Ti5Sb3 (space group P63/mcm) was studied in r2SCAN meta-GGA, where its spin-wave bandwidth equals 194 meV.
Sc6IrSn2 (space group P-62m, #189) was studied in r2SCAN meta-GGA, where its spin-wave bandwidth equals 173 meV.
Within r2SCAN meta-GGA, NiRh2Ir (space group Pmmm, #47) is found to have a spin-wave bandwidth of 158 meV and a minimum spin-wave velocity of 16 km s⁻¹.
Ti2PdPt (space group Cmmm, #65) was studied in r2SCAN meta-GGA, where its spin-wave bandwidth equals 601 meV.